Computed values

Compound & Space group & Method & Remark & Spin moment of thulium [μB] & experiment \\
\hline
hcp thulium & #194 & PBE & 4f moments left out & 0.00 & ordered moment = 7 μB (hexagonal, for Tm, neutron diffraction) \\